formula; symmetry; method; result
V4FeCo3Pt2Ni6; #5; MACE-MPA-0 (machine-learned potential); "unit cell volume 388.4 Å³; number of formula units Z 2"
HfNiGe2; #129; DFT (PBEsol); "unit cell volume 123.9 Å³; number of formula units Z 2"
HgCdO2; #12; r2SCAN meta-GGA; "unit cell volume 129.0 Å³; number of formula units Z 2"
LaIrSi; #109; r2SCAN meta-GGA; unit cell volume (Z = 4) 261.1 Å³
NaBi3; #194; PET-MAD-S 1.6 (machine-learned potential); unit cell volume (Z = 2) 240.3 Å³
211 MAX phase Ta2AlC; -; r²SCAN+SOC; "unit cell volume 113.9 Å³; number of atoms in the cell 8"
Cd3InGa2Sb3S3; #8; optPBE-vdW; "unit cell volume 707.2 Å³; number of atoms in the cell 24; volume per atom 29.47 Å³"
Rh5PtZn6; Cmmm; r2SCAN meta-GGA; unit cell volume (24 atoms) 321.8 Å³